Calculated properties

| Formula | Symmetry | Theory | V/N [Å³ per atom] |
|---|---|---|---|
| SnPt2Sb | P-6m2, no. 187 | r²SCAN | 20.5 |